DFT results

Task: estimate the r²SCAN + SOC result for KPaP₂ (R3̄m, no. 166).
Answer: SOC-induced valence-band spin splitting 0.00 meV, VB spin-splitting coefficient α 0.00 eV Å, CB spin splitting 0.00 meV and spin-splitting parameter α of the conduction band 0.00 eV Å

Task: estimate the r²SCAN+rVV10 result for Pt₂SnO₆ (C2/m, no. 12) (T = 300 K).
Answer: third-order force as a percentage of the second-order force for classical thermal displacements 12, % of heat-carrying phonon scattering from 4ph processes 5 and Wigner coherence term as a percentage of total κL 0.00

Q: What does r2SCAN give for 3C-silicon carbide (F4̄3m, no. 216) (remark: signs depend on the cell's orientation)?
A: The piezoelectric coefficient d14 is -0.4 pC/N.

Q: What does r²SCAN+U give for Cu₂Co(AsO₄)₂ (P1̄, no. 2)?
A: The energy above the ground-state hull is 30 meV/atom and the mass per unit volume is 5.00 g cm⁻³.

Q: What does r2SCAN give for CuHf6O13 (P-1)?
A: The total magnetic moment per atom is 0.00 μB/atom.

Q: What does DSH give for α-niobium dioxide (biaxially strained by +0.5% in the (001) plane)?
A: The computed energy band gap is 1.51 eV.
When unstrained NbO2 (I41/a) is measured, the band gap is 0.88 eV.

Task: estimate the r²SCAN+rVV10 with HSE06 band edges result for a missing Mg atom in ordered Mg₀.₂Cd₀.₈Se (I4̄, no. 82) (remark: further charges may be stable).
Answer: unpaired electron number in the q = +2 state 0.00, unpaired electron number in the q = -1 state 1 and unpaired electron number in the q = -2 state 0.00

Q: What does r2SCAN give for the Mössbauer hyperfine parameters of 193Ir in Ca₃IrIn₃Sn₂ (P6̄2m, no. 189)?
A: The δIS (Ir, rel. to Ir metal) is -0.11 mm/s.